First-principles data

We ran PET-OMat-S (machine-learned potential) on TiVO4 (space group P21/c) and found that its unit-cell volume (12 atoms) is 126.0 Å³. We ran r2SCAN on LiCa2C3H (space group P4/mbm) and found that its unit-cell volume (Z = 2) is 173.0 Å³ and its volume per atom is 12.36 Å³. When FrPtTeO6 (space group P312) is calculated with r2SCAN, the unit-cell volume (Z = 1) is 165.9 Å³. When La3RuI3 (space group P21/m) is calculated with PBE, the unit-cell volume (Z = 2) is 535.5 Å³. We ran PBE on LiNd2AgAs4 (space group P-4m2) and found that its unit-cell volume (8 atoms) is 169.7 Å³. When BaSrAgB2S6 (space group Cm) is calculated with TM, the unit-cell volume is 478.9 Å³, the number of formula units Z is 2 and the volume per atom is 21.77 Å³. When Cd2Mg2S3Se (space group Pmm2) is calculated with optPBE-vdW, the unit-cell volume is 204.3 Å³, the number of formula units Z is 1 and the volume per atom is 25.54 Å³. We ran PET-OMat-S (machine-learned potential) on Ti2IrGe5 (space group C222) and found that its unit-cell volume (Z = 2) is 254.3 Å³. We ran r2SCAN on indium sulfide (In2S3) (space group Fddd) and found that its unit-cell volume (Z = 16) is 1846 Å³. When TlCdSbCl6 (space group P312) is calculated with PET-OMat-S (machine-learned potential), the unit-cell volume (9 atoms) is 299.0 Å³. We ran PBEsol on beta-Nb2C (space group P-31m) and found that its unit-cell volume (Z = 3) is 123.2 Å³. When LuGaF6 (space group R-3) is calculated with WC, the unit-cell volume (hexagonal axes) is 338.6 Å³, the number of formula units Z is 3 and the volume per atom is 14.11 Å³. We ran HSE06 on Mg2CuGaSe4 (space group C2) and found that its unit-cell volume (16 atoms) is 387.1 Å³. When GdMg4Pd5 (space group P4/m) is calculated with r2SCAN, the unit-cell volume (10 atoms) is 170.9 Å³. We ran r2SCAN+rVV10 on ZrSnS4 (space group P-3m1) and found that its unit-cell volume (Z = 1) is 137.3 Å³. We ran r2SCAN on SmBi3O6 (space group R3) and found that its unit-cell volume (hexagonal axes, Z = 3) is 486.0 Å³.